Calculated properties

When Ag2MgGeS4 in Pmn21 is calculated with DFT-r2SCAN (remark: signs depend on the cell's orientation), the purely electronic Pockels coefficient r33 is -1.89 pm/V, the purely electronic Pockels coefficient r23 is 0.66 pm/V, the purely electronic Pockels coefficient r42 is 0.66 pm/V, the purely electronic Pockels coefficient r51 is -0.14 pm/V and the purely electronic Pockels coefficient r13 is -0.16 pm/V. When Mg4PdZn2 in R-3m is calculated with DFT-r2SCAN, the D(E) averaged from about 0.2 eV below to about 0.2 eV above EF is 0.291 states/eV per atom.